Calculated properties

LuBiSe2 [R-3m] was studied in r²SCAN+rVV10, where its net moment equals 0.00 μB/formula unit.
Within r²SCANh, rhombohedral NaBa3NbO6 [R-3c, No. 167] is found to have a net moment of 0.00 μB/formula unit.
Within r2SCAN meta-GGA, trigonal Ti2Ge2Nb2N3 [P-3m1, No. 164] is found to have a net moment of 0.00 μB/formula unit.
tetragonal CaLaAgCd [P4mm, No. 99] was studied in r2SCAN meta-GGA (remark: the magnetic order is undecided), where its net moment equals 0.15 μB/formula unit.